Computed values

When rhombohedral Pa2PoO7 (space group R-3m) is calculated with r²SCAN, the conduction-band effective mass is 11.00 mₑ.